Computed values

Within vdW-DF-cx, SnSi₃ [#122] is found to have a unit cell volume of 300.4 Å³ and a number of atoms in the cell of 16. ScZrRu₂ [#139] was studied in DFT-PBEsol, where its unit cell volume equals 130.7 Å³, its number of atoms in the cell equals 8 and its volume per atom equals 16.34 Å³.